Simulation summary

Crystal & Symmetry & Theory & Result & lab value \\
\hline
AlAsO₃ & R3̄, rhombohedral & HSE06 with spin-orbit coupling where it matters, over all directions & mean electron effective mass 1.45 electron masses & - \\
CuGaS₂ & Pmn2₁, orthorhombic & r²SCAN & bulk over shear modulus 2.23; longitudinal sound speed 5.35 km/s; transverse sound speed 2.83 km/s; mean sound speed 3.17 km/s; Debye temperature 355 K; minimum lattice thermal conductivity 0.87 W/(m K) & CuGaS2 (I-42d): Debye temperature 356 K (T to 0 K limit) \\
NaOCN & Cm, monoclinic & r²SCAN & bulk modulus 27 GPa & - \\
ZrTa2N & P4/nmm & r²SCAN & nearest neighbours (Ta–N) 2.09 Å; nearest neighbours (Zr–N) 2.22 Å; nearest neighbours (Ta–Ta) 2.81 Å & - \\